With r²SCAN+U, we obtain for SrFe4Am3O12 (space group Pm) a sizes of spin moments (with spin-orbit coupling, Fe) of 3.90 μB and a net spin moment (with spin-orbit coupling) of 16.49 μB per formula unit. With r²SCAN+U+rVV10, we obtain for PbMnInBr5 (space group C2/c) a sizes of spin moments (with spin-orbit coupling, Mn) of 4.43 μB.